Simulation summary

Formula, Space group, System, Theory, Remark, Result
Ti3Pt2Al, P4/mmm, -, TM, -, density of electronic states g(E) within roughly 0.2 eV on either side of the Fermi level 1.011 states/eV per atom
Ta2Mo2CN, Pm, -, GGA-PBEsol, -, density of electronic states g(E) within roughly 0.2 eV on either side of the Fermi level 0.409 states/eV per atom; isotropic shear modulus μ (Hill approximation) 143.8 GPa; VRH Young's modulus 368.7 GPa; Drude plasma energy ħω_p averaged over directions 5.145 eV; direction-averaged resistivity scaling figure of merit (ρ_0λ) 11.16 10⁻¹⁶ Ω m²; Poisson's ratio (Hill) 0.282
dihafnium sulfide, No. 194, [11-20] axis strained uniaxially by -1.2%, HSE06, doubtful, density of electronic states g(E) within roughly 0.2 eV on either side of the Fermi level 0.350 states/eV per atom
RuRh₂Zn, No. 65, -, r²SCAN, -, density of electronic states g(E) within roughly 0.2 eV on either side of the Fermi level 1.008 states/eV per atom; mean Fermi velocity ⟨v_F⟩ 3.882 10⁵ m/s; isotropic shear modulus μ (Hill approximation) 99.20 GPa; VRH Young's modulus 262.4 GPa; Poisson's ratio (Hill) 0.323; longitudinal acoustic velocity (polycrystalline average) 5.775 km/s
Nb₄Pt(100), No. 69, film thickness 6.9 Å, r2SCAN+SOC, -, density of electronic states g(E) within roughly 0.2 eV on either side of the Fermi level 1.299 states/eV per atom
Y₂MnRu₂, No. 71, -, r2SCAN+rVV10, -, density of electronic states g(E) within roughly 0.2 eV on either side of the Fermi level 0.605 states/eV per atom; spin polarisation in the vicinity of the Fermi level 17.98 %; largest local spin magnetic moment μ_spin 3.889 μ_B
Ca₂Au₂Zn, -, "(100) thin film, approximately 11 Å thick, indexed in the ordered unit cell, with Ba on the outermost Ca sites", LDA, doubtful, density of electronic states g(E) within roughly 0.2 eV on either side of the Fermi level 0.572 states/eV per atom
PtAu₄Ag₄(001), No. 139, film thickness 4.1 Å, HSEsol, "doubtful: the k-mesh, or the interpolation on it, may be too coarse", density of electronic states g(E) within roughly 0.2 eV on either side of the Fermi level 0.181 states/eV per atom
Co₃Si₂, No. 166, fixed Co₃Ge₂ cell, r²SCAN, -, density of electronic states g(E) within roughly 0.2 eV on either side of the Fermi level 0.630 states/eV per atom; spin polarisation in the vicinity of the Fermi level -59.01 %; largest local spin magnetic moment μ_spin 0.641 μ_B
SrGaN, No. 129, -, GGA-PBEsol, -, density of electronic states g(E) within roughly 0.2 eV on either side of the Fermi level 0.173 states/eV per atom
TiNiGeSi, Pmn21, "(100) surface, 7.7 Å film", vdW-DF-cx, -, density of electronic states g(E) within roughly 0.2 eV on either side of the Fermi level 0.514 states/eV per atom
SrMnSb2, P4/nmm, "(101) surface, 12.2 Å film", LDA, not the ground state, density of electronic states g(E) within roughly 0.2 eV on either side of the Fermi level 0.624 states/eV per atom; spin polarisation in the vicinity of the Fermi level -7.03 %; largest local spin magnetic moment μ_spin 2.776 μ_B
TaNbCN, No. 31, -, rev-vdW-DF2, -, density of electronic states g(E) within roughly 0.2 eV on either side of the Fermi level 0.357 states/eV per atom
CaZn₂Ag₂, No. 139, -, optB88-vdW, -, density of electronic states g(E) within roughly 0.2 eV on either side of the Fermi level 0.433 states/eV per atom
CaAuGaAl₂, No. 107, -, r²SCAN, -, "density of electronic states g(E) within roughly 0.2 eV on either side of the Fermi level 0.302 states/eV per atom; Drude plasma energy ħω_p averaged over directions 5.483 eV; bare in-plane plasma frequency ω_p,ab 5.428 eV; c-axis Drude plasma frequency 5.590 eV; direction-averaged resistivity scaling figure of merit (ρ_0λ) 14.80 10⁻¹⁶ Ω m²; ρλ figure of merit for basal-plane transport 15.10 10⁻¹⁶ Ω m²"
CeFeGe₃, No. 107, "under uniaxial strain of +2% in the [001] direction, other dimensions fixed", r²SCAN, "doubtful: the average over energy may be far from the value at the Fermi level itself, and can even change the other way", density of electronic states g(E) within roughly 0.2 eV on either side of the Fermi level 0.895 states/eV per atom